When Fe–Ti–Zr metallic glass (67 at.% Fe, 19 at.% Ti and 14 at.% Zr) is calculated with r²SCAN (remark: a learned potential made the glass), the density is 6.895 g/cm³, the mean coordination is 12.54, the mean bond length is 2.735 Å and the formation energy is 0.020 eV/atom.
We ran r²SCAN on ScCo2Al [Fm-3m] and found that its density is 5.99 g/cm³.
We ran r2SCAN+U on orthorhombic La2CoO4 [Cmce] and found that its density is 6.83 g/cm³ and its energy above competing phases is 13 meV/atom.
When LaCeLuPN5 [Fmmm] is calculated with r²SCAN, the density is 8.05 g/cm³, the energy above competing phases is -11 meV/atom and the cohesive energy is 5.99 eV/atom.